{"formula": "monoclinic Cs3 Cu1 F9 Hg2", "sg": "C2/m", "xc": "r2SCAN meta-GGA", "energy offset ΔE to the next same-spin valence band [eV]": 0.53}
{"formula": "LiMnIrH6", "sg": "F-43m", "xc": "r2SCAN meta-GGA", "energy offset ΔE to the next same-spin valence band [eV]": 0.00}
{"formula": "rhombohedral O8 S2 Sn1 Tl1", "sg": "R-3", "xc": "r2SCAN meta-GGA", "energy offset ΔE to the next same-spin valence band [eV]": 2.21}
{"formula": "hexagonal Al1 Ce3 Fe1 S7", "sg": "P6_3", "xc": "r2SCAN meta-GGA", "energy offset ΔE to the next same-spin valence band [eV]": 0.01, "absolute VBM↑–VBM↓ separation [eV]": 0.02}
{"formula": "triclinic Cl6 Ir1 Pb1", "sg": "P-1", "xc": "r2SCAN+rVV10", "energy offset ΔE to the next same-spin valence band [eV]": 0.01}
{"formula": "tetragonal Cs3 F5 O1 V1", "sg": "I4mm", "xc": "r2SCAN+U", "energy offset ΔE to the next same-spin valence band [eV]": 2.32, "absolute VBM↑–VBM↓ separation [eV]": 2.44}
{"formula": "orthorhombic Cu1 Gd1 Pb1 S3", "sg": "Cmcm", "xc": "r2SCAN meta-GGA", "energy offset ΔE to the next same-spin valence band [eV]": 0.00}
{"formula": "hexagonal F2 Gd2 O1 Se1", "sg": "P6_3/m", "xc": "r2SCAN meta-GGA", "energy offset ΔE to the next same-spin valence band [eV]": 0.00}
{"formula": "orthorhombic Cr1 N1 O5 Ta2", "sg": "Cmmm", "xc": "r2SCAN+U", "energy offset ΔE to the next same-spin valence band [eV]": 0.38}
{"formula": "C3H7FeN2O2S", "sg": "P-1", "xc": "r2SCAN+rVV10", "energy offset ΔE to the next same-spin valence band [eV]": 0.38}
{"formula": "orthorhombic As1 Fe1 O5 Zn1", "sg": "P2_12_12_1", "xc": "r2SCAN+U", "energy offset ΔE to the next same-spin valence band [eV]": 0.00}
{"formula": "Rb3Nb2Br9", "sg": "P63/mmc", "xc": "r2SCAN+rVV10", "energy offset ΔE to the next same-spin valence band [eV]": 0.00}
{"formula": "KEu(SO4)F", "sg": "P-1", "xc": "r2SCAN meta-GGA", "energy offset ΔE to the next same-spin valence band [eV]": 0.00}
{"formula": "triclinic C16H18CuN4O12", "sg": "P-1", "xc": "r2SCAN+rVV10", "energy offset ΔE to the next same-spin valence band [eV]": 1.00, "absolute VBM↑–VBM↓ separation [eV]": 0.36}
{"formula": "tetragonal Cl5 K2 O1 W1", "sg": "I4mm", "xc": "r2SCAN+U+rVV10", "energy offset ΔE to the next same-spin valence band [eV]": 0.34}
{"formula": "Ba2ZrWO6", "sg": "I4/mmm", "xc": "r2SCAN+U", "energy offset ΔE to the next same-spin valence band [eV]": 0.01}
{"formula": "orthorhombic B3 Eu2 Na3 O9", "sg": "Amm2", "xc": "r2SCAN meta-GGA", "energy offset ΔE to the next same-spin valence band [eV]": 0.00}
{"formula": "Tl2HgPdF6", "sg": "Fm-3m", "xc": "r2SCAN meta-GGA", "energy offset ΔE to the next same-spin valence band [eV]": 0.74}
{"formula": "monoclinic Ca2 Ga1 O6 Ru1", "sg": "P2_1/c", "xc": "r2SCAN meta-GGA", "energy offset ΔE to the next same-spin valence band [eV]": 0.17}